- tetragonal Sc₃ZrZn₄ (P4/mmm): DFT (r2SCAN) worst-axis resistivity scaling figure of merit ρ0 × λ 24.0 ×10⁻¹⁶ Ω m², degree of spin polarization of the current -5 %